First-principles data

1. Sc0.7Zr0.3O1.65/In2AsP heterojunction: dielectric-dependent PBE0 (remark: a learned potential made the glass; this method failed its lab check) theoretical band gap of the dielectric 5.825 eV